First-principles data

[r²SCAN+SOC] Al8SbAs7 [F-43m], electrons: highest power factor over relaxation time (with a coefficient of at least 100 microvolt per K, 300 K) = 2.0 ×10¹⁰ W/(m K² s), highest power factor over relaxation time (with a coefficient of at least 100 microvolt per K, 600 K) = 11 ×10¹⁰ W/(m K² s), highest power factor over relaxation time (with a coefficient of at least 100 microvolt per K, 900 K) = 39 ×10¹⁰ W/(m K² s)
[r²SCAN] Ga₄BaO₇ [Pmn2₁, no. 31]: thermal pressure at 300 K (a) = 0.45 MPa/K, thermal pressure at 300 K (b) = 0.82 MPa/K, thermal pressure at 300 K (c) = 1.2 MPa/K
[r²SCAN] CaO2 [C2/c], -1.5% biaxial strain in the (001) plane: lowest optical phonon at the zone centre (negative if imaginary) = 175.1 cm⁻¹, mean lattice thermal conductivity at 300 K = 16.45 W/(m K), mean lattice thermal conductivity at 300 K with a single isotope of each element = 16.72 W/(m K)
[r²SCAN] Li4P4O8N4H4·4H2O [P-1]: electron Frohlich coupling = 1.95, electron polaron binding = 174 meV, electron polaron mass = 0.86 m_e, hole Frohlich coupling = 13.9, mean longitudinal polar phonon = 87 meV
[r²SCAN] TaNbGe4 [C2/m]: states at the Fermi level = 0.27 per eV per atom
[PBEsol] Hf3Nb2C3N2 [I4/mmm] (remark: without LO-TO splitting): top optical phonon = 642 cm-1
[r²SCAN] RuAsP [Pmn2₁, no. 31], self-trapped hole (remark: no self-trapped carrier was found): trapping energy = 0.00 eV
[r²SCAN] CaMgP2O7 [P-1]: rms displacement at 298 K (Ca, a) = 0.112 Å, rms displacement at 298 K (Ca, b) = 0.082 Å, rms displacement at 298 K (Ca, c) = 0.113 Å, rms displacement at 298 K (Mg, a) = 0.076 Å, rms displacement at 298 K (Mg, b) = 0.084 Å, rms displacement at 298 K (Mg, c) = 0.083 Å
[LDA] NaHgPS4 [I-4], (100) surface, 15.9 Å film (remark: doubtful: the cells may differ in a second way, such as a distortion that only some of them made, so their differences needn't come from the stated change): surface ionization energy = 5.46 eV
[r²SCAN] Sc₂Ba₃Ge₄O₁₄ [C2, no. 5] (remark: signs depend on the cell's orientation): second-harmonic coefficient (d22) = 1.60 pm/V, second-harmonic coefficient (d14) = 1.19 pm/V, second-harmonic coefficient (d16) = -0.81 pm/V, second-harmonic coefficient (d23) = -0.34 pm/V
[r²SCAN] ZrAl₂PbO₆ [P3̄m1, no. 164]: volume = 12.2 Å³/atom
[PBEsol] SnPtMg₂ [P4/mmm, no. 123] (remark: doubtful): mean Fermi velocity = 7.880 10⁵ m/s